compound; symmetry; theory; remark; result
orthorhombic SiC; Imm2, orthorhombic; GGA-PBE; -; "unit cell volume (Z = 4) 91.51 Å³; volume per atom 11.44 Å³"
monoclinic W2HgCdO8; P2, monoclinic; GGA-PBEsol; -; "unit cell volume 153.2 Å³; number of formula units Z 1"
tetragonal Ga3AsSb2; I-4m2, tetragonal; DFT-LDA; -; "unit cell volume 309.7 Å³; number of atoms in the cell 12"
tetragonal Os3Tb2Si5; P4/mnc, tetragonal; r²SCAN; -; unit cell volume (40 atoms) 650.0 Å³
monoclinic In4Te2SeS; Pm, monoclinic; GGA-PBE; -; unit cell volume (8 atoms) 245.0 Å³
tetragonal TlLi2CsCl4; P4/mcc, tetragonal; r2SCAN+rVV10; -; "unit cell volume 408.5 Å³; number of atoms in the cell 16"
orthorhombic YLaSi2; Amm2, orthorhombic; r2SCAN+D3(BJ); -; "unit cell volume (Z = 4) 376.7 Å³; volume per atom 23.54 Å³"
monoclinic Ti23HfZn12O60; Cm, monoclinic; r²SCAN; -; "unit cell volume 2556 Å³; number of formula units Z 2"
TiBr2; Fm-3m; SevenNet-l3i5 (machine-learned potential); -; "unit cell volume (Z = 4) 306.8 Å³; volume per atom 25.57 Å³"
trigonal GaAlN2; P3m1, trigonal; r²SCAN; -; "unit cell volume 87.30 Å³; number of formula units Z 2"
monoclinic PbRbSbBr4Cl2; C2, monoclinic; vdW-DF3-opt1; -; "unit cell volume 657.2 Å³; number of atoms in the cell 18; volume per atom 36.51 Å³"
monoclinic NiFe4; C2/m, monoclinic; GGA-PBE; -; "unit cell volume 116.0 Å³; number of formula units Z 2; volume per atom 11.60 Å³"
Ca2AuAg; P4/mmm; rev-vdW-DF2; -; "unit cell volume 96.36 Å³; number of formula units Z 1"
trigonal HgPb2STe2; P3m1, trigonal; RPBE; -; "unit cell volume 253.2 Å³; number of atoms in the cell 6; volume per atom 42.20 Å³"
monoclinic RbSb2; C2/m, monoclinic; r2SCAN+rVV10; -; "unit cell volume (Z = 4) 480.5 Å³; volume per atom 40.04 Å³"
BaPbCu2Se2F2; P4mm; GGA-PBEsol; -; unit cell volume (8 atoms) 149.9 Å³
cubic Sc2SrO4; Fd-3m, cubic; rigid-ion Morse (force field); -; "unit cell volume (56 atoms) 806.1 Å³; volume per atom 14.39 Å³"
trigonal SnSi3Ge4; P3m1, trigonal; GGA-PBE; -; "unit cell volume 190.2 Å³; number of formula units Z 1"
tetragonal SrBaSO; I-4m2, tetragonal; GGA-PBEsol; -; unit cell volume (Z = 4) 389.5 Å³
trigonal Rb3BrI2; P-3m1, trigonal; HSE; -; unit cell volume (6 atoms) 290.3 Å³
orthorhombic Ga7BIn4P8As4; Fmm2, orthorhombic; PET-OMat-S (machine-learned potential); -; "unit cell volume (Z = 4) 2171 Å³; volume per atom 22.62 Å³"
orthorhombic NiPt6VMn; Fmm2, orthorhombic; r²SCAN; doubtful; "unit cell volume 518.0 Å³; number of atoms in the cell 36"
La6RhCo; R-3; SevenNet-0 (machine-learned potential); -; "unit cell volume (hexagonal axes) 778.3 Å³; number of atoms in the cell 24"
BaSrTi2O6; R3m; GGA-PBE; -; unit cell volume (hexagonal axes, 30 atoms) 388.0 Å³
NaCl-type InTe; -; revPBE+D3(BJ); -; "unit cell volume 232.7 Å³; number of atoms in the cell 8; volume per atom 29.09 Å³"
monoclinic N2O3; P21/m, monoclinic; r2SCAN+D4; -; "unit cell volume 145.9 Å³; number of atoms in the cell 10"
monoclinic MgCu2SiTeSe3; Cm, monoclinic; r²SCAN; -; "unit cell volume 372.8 Å³; number of formula units Z 2"
cubic In4AsP3; P-43m, cubic; r²SCAN; -; "unit cell volume 211.3 Å³; number of formula units Z 1"
monoclinic AuAgCa3; Pm, monoclinic; r²SCAN; -; "unit cell volume 301.1 Å³; number of formula units Z 2"
orthorhombic TaZrYLu; Pmm2, orthorhombic; GGA-PBEsol; -; "unit cell volume 94.12 Å³; number of formula units Z 1; volume per atom 23.53 Å³"
cubic In4As3N; Pm-3m, cubic; GGA-PBEsol; -; unit cell volume (Z = 1) 163.3 Å³
cubic AgCeFr2Cl6; Fm-3m, cubic; r2SCAN+U; -; "unit cell volume 1321 Å³; number of formula units Z 4"